Calculated properties

r2SCAN+rVV10 predicts that monoclinic Bi4Cs5 in C2/m, monoclinic has a unit-cell volume of 852.8 Å³, a number of formula units Z of 2 and a volume per atom of 47.38 Å³. r2SCAN+U+rVV10 gives rhombohedral TiCaCl6 in R-3, rhombohedral a unit-cell volume (hexagonal axes) of 589.0 Å³, a number of atoms in the cell of 24 and a volume per atom of 24.54 Å³. PET-MAD-S 1.6 (machine-learned potential) gives hexagonal CuBaGe in P6_3/mmc, hexagonal a unit-cell volume of 155.2 Å³, a number of formula units Z of 2 and a volume per atom of 25.87 Å³. DFT (r2SCAN) predicts that orthorhombic CuPtY in Pnma, orthorhombic has a unit cell volume of 223.4 Å³ and a number of formula units Z of 4. r2SCAN+rVV10 predicts that KAuSn2 in I-42m has a volume of the unit cell of 580.3 Å³, a number of atoms in the cell of 16 and a volume per atom of 36.27 Å³. MACE-MPA-0 (machine-learned potential) gives monoclinic CuScO2 in C2/m, monoclinic a cell volume V of 104.9 Å³ and a number of atoms in the cell of 8. r2SCAN+U predicts that triclinic Mo4La5O16 in P1, triclinic has a conventional cell volume (Z = 1) of 333.8 Å³. r2SCAN+rVV10 gives CoPdTe4 in P2/m a cell volume (6 atoms) of 141.3 Å³. DFT (PBE) gives monoclinic Zn2HgO3 in Cm, monoclinic a unit cell volume of 338.6 Å³ and a number of formula units Z of 4. DFT (r2SCAN) predicts that orthorhombic SnNb2Sc2Ge in Imma, orthorhombic has a conventional cell volume of 488.0 Å³ and a number of atoms in the cell of 24. DFT (PBEsol) predicts that rhombohedral Al4Ga3Sb7 in R3m, rhombohedral has a cell volume V (hexagonal axes) of 1214 Å³, a number of formula units Z of 3 and a volume per atom of 28.91 Å³. PET-OMat-S (machine-learned potential) gives hexagonal Pb4SSe3 in P-6m2, hexagonal a unit-cell volume (8 atoms) of 287.2 Å³ and a volume per atom of 35.91 Å³. PET-OMat-S (machine-learned potential) gives A15 vanadium-gallium a volume of the unit cell (8 atoms) of 109.7 Å³. DFT (PBEsol) gives tetragonal CuNaO in I4/mmm, tetragonal a volume of the unit cell (Z = 8) of 357.5 Å³. DFT-LDA predicts that tetragonal Al2CS in P-4m2, tetragonal has a unit-cell volume of 59.14 Å³ and a number of formula units Z of 1. DFT (r2SCAN) predicts that tetragonal OsTaSb in P4/nmm, tetragonal has a unit cell volume of 114.4 Å³ and a number of atoms in the cell of 6. DFT (r2SCAN) predicts that rhombohedral ZrScC2 in R-3m, rhombohedral has a cell volume (hexagonal axes, Z = 3) of 155.5 Å³. hybrid DFT (HSE06) predicts that orthorhombic Bi2CdCa2 in Cmc2_1, orthorhombic has a unit-cell volume of 631.0 Å³, a number of atoms in the cell of 20 and a volume per atom of 31.55 Å³. DFT (PBEsol) predicts that YPaO4 in I41/amd has a unit cell volume (Z = 4) of 302.7 Å³. DFT (r2SCAN) predicts that orthorhombic BiNbTiZr5 in Amm2, orthorhombic has a unit cell volume of 350.6 Å³, a number of formula units Z of 2 and a volume per atom of 21.91 Å³. DFT (PBEsol) predicts that trigonal SnGe14Si in P3m1, trigonal has a conventional cell volume (16 atoms) of 374.8 Å³ and a volume per atom of 23.42 Å³. revTPSS gives IrSb3 in Im-3 a unit cell volume (32 atoms) of 798.3 Å³. DFT (PBE) gives orthorhombic RuMoSr2Ba2O8 in Amm2, orthorhombic a cell volume V of 416.0 Å³ and a number of formula units Z of 2. DFT (r2SCAN) predicts that monoclinic Ni2PtCoSi4 in Pm, monoclinic has a unit cell volume of 100.9 Å³ and a number of atoms in the cell of 8. r2SCAN+U predicts that triclinic Ti2MgO4 in P1, triclinic has a unit cell volume of 469.1 Å³ and a number of formula units Z of 6. DFT (r2SCAN) gives orthorhombic Ga3Sc4Ge in Pmm2, orthorhombic a volume of the unit cell (8 atoms) of 157.4 Å³. r2SCAN+SOC predicts that TiV5 in P-3m1 has a unit cell volume of 83.06 Å³ and a number of atoms in the cell of 6. DFT (r2SCAN) predicts that orthorhombic SnCs2As2 in Ibam, orthorhombic has a volume of the unit cell (Z = 4) of 811.0 Å³ and a volume per atom of 40.55 Å³. DFT-LDA predicts that orthorhombic Sn2CuAuAg4 in Amm2, orthorhombic has a unit cell volume of 275.2 Å³ and a number of atoms in the cell of 16. DFT (r2SCAN) predicts that YPt5Al2 in I4/mmm has a volume of the conventional unit cell of 252.6 Å³ and a number of formula units Z of 2. r2SCAN+U predicts that trigonal PaMnSbO6 in P-31c, trigonal has a cell volume V of 238.7 Å³ and a number of formula units Z of 2. r2SCAN+rVV10 predicts that orthorhombic Al2NiY in Cmcm, orthorhombic has a volume of the unit cell (16 atoms) of 281.1 Å³.